Crystal	Space group	Case	Theory	κL along a [W m-1 K-1]	κL along b [W m-1 K-1]	LTC along the c-axis [W m-1 K-1]
Nd3AgSiSe7	P6_3	at 600 K	r²SCAN+rVV10	0.77	0.77	1.2